{"compound": "monoclinic MgTiW(PO₄)₃", "space_group": "Cc", "method": "r²SCAN+U", "phonon cutoff frequency [cm⁻¹]": 1271, "highest longitudinal-optic mode frequency at the Brillouin zone centre [cm⁻¹]": 1271, "phonon band centre [cm⁻¹]": 490, "Debye temperature Θ_D based on the mean phonon frequency ⟨ω⟩ [K]": 939, "maximum phonon gap [cm⁻¹]": 162, "vibrational zero-point energy [meV per atom]": 91.0}
{"compound": "rhombohedral AcBrClF", "space_group": "R3m", "method": "r²SCAN+rVV10", "phonon cutoff frequency [cm⁻¹]": 360, "highest longitudinal-optic mode frequency at the Brillouin zone centre [cm⁻¹]": 360, "phonon band centre [cm⁻¹]": 156, "Debye temperature Θ_D based on the mean phonon frequency ⟨ω⟩ [K]": 299, "maximum phonon gap [cm⁻¹]": 71, "vibrational zero-point energy [meV per atom]": 28.9}
{"compound": "tetragonal Li₃UO₄", "space_group": "I4/mmm", "method": "r²SCAN+U", "phonon cutoff frequency [cm⁻¹]": 770, "highest longitudinal-optic mode frequency at the Brillouin zone centre [cm⁻¹]": 770, "phonon band centre [cm⁻¹]": 315, "Debye temperature Θ_D based on the mean phonon frequency ⟨ω⟩ [K]": 605, "maximum phonon gap [cm⁻¹]": 50, "vibrational zero-point energy [meV per atom]": 58.6}
{"compound": "Pr2Ru2O7", "space_group": "Fd-3m", "method": "r²SCAN", "remark": "may be too low, without LO-TO splitting", "phonon cutoff frequency [cm⁻¹]": 634}
{"compound": "hexagonal Gd₃CuSnS₇", "space_group": "P6₃", "method": "r²SCAN", "phonon cutoff frequency [cm⁻¹]": 390, "highest longitudinal-optic mode frequency at the Brillouin zone centre [cm⁻¹]": 390, "phonon band centre [cm⁻¹]": 189, "Debye temperature Θ_D based on the mean phonon frequency ⟨ω⟩ [K]": 362, "maximum phonon gap [cm⁻¹]": 22, "vibrational zero-point energy [meV per atom]": 35.1}
{"compound": "BaAsF5", "space_group": "Pbcm", "method": "r²SCAN", "phonon cutoff frequency [cm⁻¹]": 597, "highest longitudinal-optic mode frequency at the Brillouin zone centre [cm⁻¹]": 597, "phonon band centre [cm⁻¹]": 228, "Debye temperature Θ_D based on the mean phonon frequency ⟨ω⟩ [K]": 437, "maximum phonon gap [cm⁻¹]": 86, "vibrational zero-point energy [meV per atom]": 42.3}
{"compound": "FeTa2F12", "space_group": "P-1", "method": "r²SCAN+U+rVV10", "phonon cutoff frequency [cm⁻¹]": 740, "highest longitudinal-optic mode frequency at the Brillouin zone centre [cm⁻¹]": 739, "phonon band centre [cm⁻¹]": 295, "Debye temperature Θ_D based on the mean phonon frequency ⟨ω⟩ [K]": 565, "maximum phonon gap [cm⁻¹]": 99, "vibrational zero-point energy [meV per atom]": 54.8}
{"compound": "orthorhombic ErCuS₂", "space_group": "Pnma", "method": "r²SCAN", "phonon cutoff frequency [cm⁻¹]": 372, "highest longitudinal-optic mode frequency at the Brillouin zone centre [cm⁻¹]": 372, "phonon band centre [cm⁻¹]": 177, "Debye temperature Θ_D based on the mean phonon frequency ⟨ω⟩ [K]": 339, "maximum phonon gap [cm⁻¹]": 44, "vibrational zero-point energy [meV per atom]": 32.9}